Li5Ce5Si4N12 (P-4b2, #117) by r2SCAN meta-GGA -> per-atom electron population of the occupied Ce(5d) states 1.4, normalized first moment of the occupied Ce 5d projected density of states about the VBM -4.35 eV, per-atom electron population of the occupied Ce(4f) states 1.2, normalized first moment of the occupied Ce 4f projected density of states about the VBM -0.58 eV, per-atom electron population of the occupied Si(3p) states 1.1, normalized first moment of the occupied Si 3p projected density of states about the VBM -6.29 eV
CsNpV2O8 (C2/m, #12) by r2SCAN+U -> per-atom electron population of the occupied Cs(5p) states 6.0, normalized first moment of the occupied Cs 5p projected density of states about the VBM -6.58 eV, per-atom electron population of the occupied Np(6d) states 1.5, normalized first moment of the occupied Np 6d projected density of states about the VBM -4.04 eV, per-atom electron population of the occupied Np(5f) states 3.5, normalized first moment of the occupied Np 5f projected density of states about the VBM -1.91 eV
Y2IrGa (P4/mmm, #123) by r2SCAN meta-GGA -> per-atom electron population of the occupied Ga(4p) states 2.3, occupied Ga 4p band centre relative to EF -2.21 eV
DyPt2Si (Pnma, #62) by r2SCAN meta-GGA -> per-atom electron population of the occupied Dy(5d) states 2.2, occupied Dy 5d band centre relative to EF -3.35 eV, per-atom electron population of the occupied Pt(5d) states 9.0, occupied Pt 5d band centre relative to EF -3.95 eV, per-atom electron population of the occupied Si(3p) states 2.9, occupied Si 3p band centre relative to EF -4.46 eV